Computed values

r2SCAN+rVV10 predicts that AsSe2 in C2 has a phonon entropy S_ph(50 K) of 21.6 J/(mol K), a phonon entropy S_ph(100 K) of 50.4 J/(mol K), a phonon entropy S_ph(200 K) of 92.7 J/(mol K), a phonon entropy S_ph(298 K) of 120.3 J/(mol K), a phonon entropy S_ph(600 K) of 171.3 J/(mol K) and a phonon entropy S_ph(1000 K) of 209.4 J/(mol K).
DFT (r2SCAN) gives MgPd6P in R-3 an E_hull of 82 meV per atom, a cohesive energy of 4.16 eV/atom, a N(E_F) of 0.45 per eV per atom, an unrenormalized Sommerfeld coefficient γ_0 of 8.56 mJ/(mol K²) and a crystal density of 9.31 g/cm^3.
DFT (r2SCAN) predicts that Y2Pd3AgSn4 in P-4m2 has an E_hull of 60 meV per atom, a cohesive energy of 4.28 eV/atom, a N(E_F) of 0.41 per eV per atom, an unrenormalized Sommerfeld coefficient γ_0 of 9.7 mJ/(mol K²), a crystal density of 8.20 g/cm^3 and a SOC-corrected formation energy of -0.636 eV/atom.
DFT (r2SCAN) gives MgAg6Ge in P4/mmm, no. 123 an E_hull of 83 meV per atom, a cohesive energy of 2.83 eV/atom, a N(E_F) of 0.32 per eV per atom, an unrenormalized Sommerfeld coefficient γ_0 of 6.00 mJ/(mol K²) and a crystal density of 8.87 g/cm^3.
PBEsol+DMFT predicts that ScRuCoP2 in I-4m2, no. 119 has a coefficient of the T-linear term in the electronic heat capacity of 6.240 mJ/(mol K²).
DFT (r2SCAN) predicts that morinite (NaCa2Al2(PO4)2(OH)F4·2H2O) has a phonon entropy S_ph(50 K) of 16 J/(mol K), a phonon entropy S_ph(100 K) of 76 J/(mol K), a phonon entropy S_ph(200 K) of 235 J/(mol K), a phonon entropy S_ph(298 K) of 378 J/(mol K), a phonon entropy S_ph(600 K) of 713 J/(mol K) and a phonon entropy S_ph(1000 K) of 1007 J/(mol K).
DFT (r2SCAN) gives La2Pt3CuAs4 in P-4m2, no. 115 an E_hull of 85 meV per atom, a cohesive energy of 5.00 eV/atom, a N(E_F) of 0.26 per eV per atom, an unrenormalized Sommerfeld coefficient γ_0 of 6.0 mJ/(mol K²), a crystal density of 10.41 g/cm^3 and a SOC-corrected formation energy of -0.962 eV/atom.
DFT (r2SCAN) predicts that SrFeZnGa2 in P4/mmm, no. 123 has an E_hull of 146 meV per atom, a cohesive energy of 2.97 eV/atom, a N(E_F) of 0.12 per eV per atom, an unrenormalized Sommerfeld coefficient γ_0 of 1.45 mJ/(mol K²) and a crystal density of 5.66 g/cm^3.
PBEsol+DMFT predicts that Ti2GaN in R-3m, no. 166 has a coefficient of the T-linear term in the electronic heat capacity of 5.052 mJ/(mol K²).
DFT (r2SCAN) predicts that Zr9Mo4Ru in P63/mmc, no. 194 has an E_hull of 33 meV per atom, a cohesive energy of 5.84 eV/atom, a N(E_F) of 0.78 per eV per atom, an unrenormalized Sommerfeld coefficient γ_0 of 25.6 mJ/(mol K²) and a crystal density of 7.58 g/cm^3.
r2SCAN+rVV10 predicts that SiAlBOxNy glass (Si:Al:B = 78:14:8, O:N = 86:14) (remark: a learned potential made the glass) has a vibrational entropy at 300 K of 1.59 k_B per atom and a zero-point energy (ZPE) of 106 meV per atom.
DFT (r2SCAN) predicts that Sc2Ni2Rh4B in I4/mmm, no. 139 has an E_hull of 0.0 meV per atom, a cohesive energy of 5.78 eV/atom, a N(E_F) of 0.43 per eV per atom, an unrenormalized Sommerfeld coefficient γ_0 of 9.09 mJ/(mol K²) and a crystal density of 8.71 g/cm^3.